{"formula": "magnesium selenide (100)/barium selenide (100)", "xc": "r2SCAN+rVV10", "separation work [J/m²]": 0.43, "shortest nearest-neighbour distance across the interface [Å]": 2.65, "interface dipole Δ [eV]": 0.91}
{"formula": "R-3m Ba2PCl(10-14) on P42/mnm SnO2(110), fit 3", "xc": "r2SCAN+rVV10", "separation work [J/m²]": 1.47, "shortest nearest-neighbour distance across the interface [Å]": 2.55, "interface dipole Δ [eV]": -3.48}
{"formula": "InGaP₂(001) [zincblende (100)]/strontium oxide (100)", "xc": "r2SCAN+rVV10", "separation work [J/m²]": 0.88, "shortest nearest-neighbour distance across the interface [Å]": 1.91, "interface dipole Δ [eV]": 2.70}
{"formula": "potassium fluoride (100)/magnesium silicon nitride (100)", "xc": "r2SCAN+rVV10", "separation work [J/m²]": 0.825, "shortest nearest-neighbour distance across the interface [Å]": 1.70, "interface dipole Δ [eV]": -1.95}
{"formula": "V₃Sn(100)/cubic carbon(100)", "xc": "r2SCAN+rVV10", "remark": "this method failed a lab check: work of separation", "separation work [J/m²]": 5.20}
{"formula": "Hf₃AlN(001)/copper disulfide (100)", "xc": "r2SCAN+rVV10", "separation work [J/m²]": 3.89, "shortest nearest-neighbour distance across the interface [Å]": 2.38, "junction contact potential [eV]": -1.61}
{"formula": "P6/mmm BaAg5(0001) on P-4m2 AlGaAs2(100) [zincblende (110)]", "xc": "r2SCAN+rVV10", "remark": "this method failed a lab check: work of separation", "separation work [J/m²]": 1.18}
{"formula": "BaAg₅(11-21)/ErMg(110)", "xc": "r2SCAN+rVV10", "separation work [J/m²]": 1.82, "shortest nearest-neighbour distance across the interface [Å]": 2.68, "junction contact potential [eV]": -0.49}